First-principles data

Crystal, Symmetry, Method, Result
LaYIrPd, F-43m, r2SCAN, cell volume 354.7 Å³; number of formula units Z 4; volume per atom 22.17 Å³
HfO2 (hafnium oxide), P6422, PET-OMAD-S (machine-learned potential), cell volume (9 atoms) 218.3 Å³; volume per atom 24.25 Å³
TaSiSb, P4/nmm, vdW-DF-cx, cell volume 108.2 Å³; number of atoms in the cell 6
Ba3V4O13, C2/c, r2SCAN+D4, cell volume (Z = 4) 1333 Å³
monazite lanthanum phosphate, -, PBE0, cell volume 308.6 Å³; number of formula units Z 4
GaAlPSb, P3m1, PBE+D3(BJ), cell volume 97.12 Å³; number of formula units Z 1
Ba2LiInO4, P4/mmm, PBEsol, cell volume 141.8 Å³; number of atoms in the cell 8
Ba2PSbS6, Fm-3m, LDA, cell volume (40 atoms) 893.3 Å³
Mg3BN3, P63/m, r2SCAN+D3(BJ), cell volume (14 atoms) 138.4 Å³; volume per atom 9.885 Å³
BaHgBO3, C2/m, r2SCAN, cell volume 436.8 Å³; number of formula units Z 4
TiIrPtNi, Pmmm, PET-OMat-S (machine-learned potential), cell volume (Z = 1) 55.57 Å³
Ti3MoRu2, P4/mmm, r2SCAN, cell volume (Z = 1) 89.07 Å³
Cs2Al2P2S, C2/m, PET-OMAD-S (machine-learned potential), cell volume (14 atoms) 378.8 Å³
SrAuBi, P63/mmc, SCAN, cell volume 175.9 Å³; number of atoms in the cell 6
Zr3Pt12Al, P4/mmm, r2SCAN, cell volume (Z = 1) 254.2 Å³; volume per atom 15.89 Å³
InGaAl2O6, Cm, LDA, cell volume (20 atoms) 211.6 Å³